First-principles data

Crystal  Space group  Method  C_abs/V of a small sphere in water (400–700 nm) [μm²/μm³]  C_abs/V of a small sphere in water (700–1350 nm) [μm²/μm³]
Ca2MgGa7  P-4m2, No. 115  r2SCAN meta-GGA  9.8  5.1
CaY4S6  Cmcm, No. 63  r2SCAN meta-GGA  7.7  24
Sc3Ni8Sn  R3m, No. 160  r2SCAN meta-GGA  15  4.0
WFe3  Immm, No. 71  r2SCAN meta-GGA  10  3.9
CaLa3Mg2  P4/mmm, No. 123  r2SCAN meta-GGA  25  4.4
Y6AsTe5  C2/m, No. 12  r2SCAN+rVV10  18  17
Zr8C2N3  C2/m, No. 12  r2SCAN meta-GGA  17  6.3
antiperovskite Sc3PbB  -  r2SCAN meta-GGA  12  3.5
Ni2PdSi2  C2/m, No. 12  r2SCAN meta-GGA  16  5.6
Ti2FeRu  Fm-3m  r2SCAN meta-GGA  6.6  2.3
Ba2Pd3CuSn4  P-4m2, No. 115  r2SCAN meta-GGA  32  5.5
Zr2NbZn  P4/mmm, No. 123  r2SCAN meta-GGA  14  5.5